Calculated properties

tetragonal Zn2AgRh (space group P4/mmm) | DFT-r2SCAN | cell volume per atom 14.2 Å³/atom